Simulation summary

According to MACE-MPA-0 (machine-learned potential), alpha-tantalum has a volume of the conventional unit cell (2 atoms) of 36.55 Å³. According to GGA-PBEsol, In₃AlGaN₅ (space group Cm, monoclinic) has a volume of the conventional unit cell of 269.7 Å³ and a number of atoms in the cell of 20. According to r²SCAN, Hf2CuAs4 (space group P-4m2) has a volume of the conventional unit cell (Z = 1) of 127.6 Å³ and a volume per atom of 18.23 Å³. According to BEEF-vdW, CuGaOTe (space group P4/nmm, tetragonal) has a volume of the conventional unit cell (Z = 2) of 144.7 Å³. At the MACE-MPA-0 (machine-learned potential) level, TaSiC2 (space group Pm) shows a volume of the conventional unit cell of 245.7 Å³ and a number of formula units Z of 5. At the GGA-PBE level, Au₂PbSnO₄ (space group P3̄m1, trigonal) shows a volume of the conventional unit cell (8 atoms) of 141.5 Å³. According to r²SCAN, NaLaSb (space group P4/nmm, tetragonal) has a volume of the conventional unit cell (6 atoms) of 182.3 Å³. According to PET-OMAD-S (machine-learned potential), SnSi₂ (space group Fm3̄m, cubic) has a volume of the conventional unit cell (12 atoms) of 269.2 Å³.